First-principles data

compound & symmetry & case & theory & energy in PBEsol above the mixture of its competing phases [meV per atom] \\
\hline
hexagonal NSiTi2 & #194 & compare: mixture & PBEsol against the same mixture relaxed again & 16 \\